Computed values

Within r²SCAN+D3(BJ), orthorhombic Li2H4O2BrI (No. 25) (-1% axial strain in the [001] direction) is found to have a strain energy Es of 0.156 meV per atom and a tension-positive uniaxial stress of -0.358 GPa.
Ga3AlP2Sb2 (R3m) (+2.4% uniaxial strain along [11-20], other dimensions held) was studied in PBEsol, where its strain energy Es equals 4.587 meV per atom and its tension-positive uniaxial stress equals 2.523 GPa.
wurtzite beryllia (+2% (10-10) biaxial strain, out-of-plane dimension fixed) was studied in r²SCAN+D3(BJ), where its strain energy Es equals 8.646 meV per atom and its mean biaxial stress (tension positive) equals 10.46 GPa.
spinel ZnGa2O4 (Fd-3m) (+3% uniaxial strain along [110], other dimensions held) was studied in SevenNet-0+D3(BJ) (machine-learned potential), where its strain energy Es equals 7.918 meV per atom and its tension-positive uniaxial stress equals 7.762 GPa.